First-principles data

IrTiSi in Pnma, no. 62, (100) surface plane; r²SCAN; surface energy: 2.38 J/m²
Nb3Os on amorphous ZrO2; r2SCAN with HSE06 band edges (remark: a learned potential made the glass; doubtful); hole barrier: 3.96 eV